Simulation summary

With DFT (r2SCAN), we obtain for WLuN3 (space group P2_1/m) a mean distance from the Lu site to its 6 nearest neighbours of 2.324 Å.